Calculated properties

Calculations on hexagonal GaSrPO (space group P6_3mc) with DFT-r2SCAN yield a F_vib(50 K) of 46 meV per atom, a F_vib(100 K) of 43 meV per atom, a F_vib(200 K) of 29 meV per atom, a F_vib(298 K) of 6 meV per atom, a F_vib(600 K) of -106 meV per atom and a F_vib(1000 K) of -312 meV per atom. Calculations on monoclinic Cd5B3O9F (space group Cm) with DFT-HSE06 yield a computed electronic band gap of 3.39 eV. Calculations on triclinic OsSi4Sb4 (space group P1) with r²SCAN+SOC yield a computed min. direct gap of 1.149 eV. With r²SCAN+rVV10, we obtain for orthorhombic NbClF8 (space group Pcca) a hole mass along the a-axis of 14 m_e, a hole mass along the b-axis of 40 m_e and a hole effective mass along the c axis of 45 m_e. With DFT-r2SCAN, we obtain for hexagonal Ga3CoCe8 (space group P6_3mc) a mean Bader effective charge QB of Ce of 0.74 e, a mean Bader effective charge QB of Co of -1.30 e and a mean Bader effective charge QB of Ga of -1.54 e. Calculations on a-GeSbSeS (atomic ratio Ge:Sb:Se:S = 6:9:6:79) with r²SCAN+rVV10 (remark: a learned potential made the glass) yield a density of 2.755 g/cm3, a Young's modulus of 12.919 GPa, an average coordination number of 2.235, an average bond distance of 2.230 Å and a formation energy E_f of -0.023 eV atom⁻¹. Calculations on rocksalt barium oxide (+2.4% biaxial strain in the (001) plane) with DFT-r2SCAN yield a cell volume per atom of 22.0 Å³/atom. With DFT-PBEsol, we obtain for a (001)-oriented surface of NaCl-type gadolinium bismuthide (12.6 Å film) a density of states within about 0.2 eV of the Fermi energy of 0.429 states/eV per atom, a near-EF spin polarization of -55.97 % and a maximum site-projected spin moment of 6.785 μB.